Computed values

According to r²SCAN+rVV10, Sr2ZrSe4 (strontium zirconium selenide) (Pbam) has a formation enthalpy of -2.00 eV per atom.